Crystal & Symmetry & Case & Method & Remark & Result \\
\hline
Al1 B6 Mg2 & R$\bar{3}$m & - & DFT-r2SCAN & - & V/N 9.0 Å³/atom \\
Au1 C1 Mn1 Sc2 & P4/mmm & - & PBEsol+SOC & not the ground state & D(E) averaged from about 0.2 eV below to about 0.2 eV above E$_F$ 0.712 states/eV per atom; largest local spin magnetic moment μ$_{spin}$ 2.652 μB; maximum absolute site-resolved orbital moment m$_{orb}$ 0.036 μB \\
epsilon-FeSi-type NiSi & - & Ni-site Co, 25% Co doping & DFT-r2SCAN & - & D(E) averaged from about 0.4 eV below to about 0.4 eV above E$_F$ 0.280 states/eV per atom \\
Ag4 O4 Si1 & P4$_2$/n & - & DFT-HSE06 & - & theoretical smallest valence-to-conduction band separation at the same k-point 2.41 eV; theoretical band gap with SOC 1.85 eV \\
Al2 Ge3 La2 & C2/m & - & DFT-r2SCAN & - & C46 0.1 GPa \\
Mn5Co & Cmmm & - & r2SCAN with spin–orbit coupling & - & MAE density 0.23 MJ/m³; anisotropy energy E$_{ani}$ 0.020 meV per magnetic atom \\
Cd3 Mg1 Te4 & I$\bar{4}$2m & vacant Cd site, 4d site at (0, 0.5, 0.25) & DFT-HSE06 & further charges may be stable & (0/2+) transition level above the valence band 0.36 eV; (0/2+) transition level below the conduction band 1.66 eV; (2-/0) transition level above the valence band 0.75 eV; (2-/0) transition level below the conduction band 1.26 eV \\
Se6 Sr5 Y1 & C2/m & - & r2SCAN+rVV10 & - & d$_{NN}$(Y–Se) 2.94 Å; d$_{NN}$(Sr–Se) 3.06 Å \\
Ca1 Mg1 O2 & R$\bar{3}$m & under biaxial strain of -2.4% in the (0001) plane, other dimensions fixed & DFT-PBEsol & - & lowest zone-center optical phonon frequency (negative if imaginary) 227.3 cm^-1; direction-averaged optical dielectric constant 3.677; direction-averaged n(0) 1.918; optical anisotropy Δn (n$_e$ − n$_o$) 0.007 \\
Ir1 Mo2 Ti8 & C2/m & - & DFT-r2SCAN & - & N(E$_F$) including spin-orbit coupling 0.99 per eV per atom \\
zinc-blende InAs & F-43m & interstitial Cl & DFT-HSE06 & - & (0/1+) donor level above the valence band 0.43 eV; (0/1+) donor level below the conduction band 0.00 eV \\
CuBe2Cl6 & C2/c & - & r2SCAN+rVV10 shifted to the HSE06 gap & - & long-wavelength limit of the optical refractive index n$_∞$ 1.78; high-frequency dielectric constant 3.18; n(589 nm) 1.86; static electronic birefringence 0.196; optical birefringence at 589 nm 0.281; Abbe's number 8.8 \\